Calculated properties

When MgCdSe2 (P-4m2) is calculated with MACE-MPA-0 (machine-learned potential), the cell volume is 114.5 Å³ and the number of atoms in the cell is 4.

We ran DFT-r2SCAN on T′-La2CuO4 (I4/mmm) and found that its unit cell volume (Z = 2) is 200.8 Å³.

We ran vdW-DF-C09 on Ca2MgS3 (P-3m1) and found that its unit cell volume is 124.8 Å³, its number of formula units Z is 1 and its volume per atom is 20.79 Å³.

We ran DFT-r2SCAN on Ru3Ir (P-6m2) and found that its unit cell volume is 54.66 Å³ and its number of formula units Z is 1.

When AgGaSn (Fmmm) is calculated with PET-OMat-S (machine-learned potential), the cell volume is 521.3 Å³, the number of formula units Z is 8 and the volume per atom is 21.72 Å³.

When W3MoO12 (I4mm) is calculated with LAK, the conventional cell volume is 457.1 Å³ and the number of formula units Z is 2.

When Ti2CrN3 (C2/m) is calculated with MACE-MPA-0 (machine-learned potential), the unit cell volume is 218.1 Å³ and the number of formula units Z is 4.

We ran CHGNet 0.3.0 (machine-learned potential) on Zn4TiSiO8 (F-43m) and found that its unit cell volume is 596.2 Å³ and its number of atoms in the cell is 56.

When hcp yttrium is calculated with DFT-r2SCAN, the cell volume V is 67.03 Å³, the number of atoms in the cell is 2 and the volume per atom is 33.51 Å³.

When C8H24Cl2AuN4O8 (P-1) is calculated with r²SCAN+D3(BJ), the unit cell volume (Z = 1) is 421.4 Å³.

When HfFeRu4Ge2 (I41/amd) is calculated with DFT-PBE, the volume of the unit cell is 460.8 Å³ and the number of atoms in the cell is 32.

We ran PET-OMAD-S (machine-learned potential) on AuInSTe (R3m) and found that its unit cell volume (hexagonal axes, 12 atoms) is 329.9 Å³.

When HfSiC2 (P63mc) is calculated with r²SCAN+rVV10, the conventional cell volume is 104.1 Å³, the number of atoms in the cell is 8 and the volume per atom is 13.02 Å³.

We ran DFT-r2SCAN on ZnBeSiO4 (I212121) and found that its volume of the unit cell (Z = 4) is 267.4 Å³.

We ran DFT-PBEsol on FrGaO2 (I-42d) and found that its unit cell volume (Z = 4) is 289.9 Å³.

When HfCo2ZnGe2 (P-3m1) is calculated with DFT-PBEsol, the unit cell volume is 82.80 Å³ and the number of atoms in the cell is 6.

When BeZnCd4S6 (Cm) is calculated with PET-OMAD-S+D3(BJ) (machine-learned potential), the volume of the conventional unit cell is 503.1 Å³ and the number of formula units Z is 2.

We ran DFT-HSE06 on RbHgGaF6 (P312) and found that its conventional cell volume is 167.6 Å³, its number of atoms in the cell is 9 and its volume per atom is 18.62 Å³.

When perovskite gadolinium manganite is calculated with r²SCAN+U, the unit cell volume (Z = 4) is 233.2 Å³.

We ran DFT-PBE on MnSi (manganese monosilicide) (Pm-3m) and found that its cell volume is 21.84 Å³ and its number of atoms in the cell is 2.

We ran DFT-r2SCAN on KNaO6At2 (R3) and found that its volume of the conventional unit cell (hexagonal axes) is 483.3 Å³, its number of formula units Z is 3 and its volume per atom is 16.11 Å³.

We ran DFT-r2SCAN on Sc2Co3Ir (P63/mmc) and found that its unit cell volume is 172.4 Å³ and its number of atoms in the cell is 12.

When Rb4NaPa3Se8 (R-3m) is calculated with r²SCAN+rVV10, the unit cell volume (hexagonal axes, Z = 3) is 1511 Å³ and the volume per atom is 31.47 Å³.

We ran PBE+U on SrMnNiF7 (C2) and found that its volume of the conventional unit cell (40 atoms) is 518.0 Å³.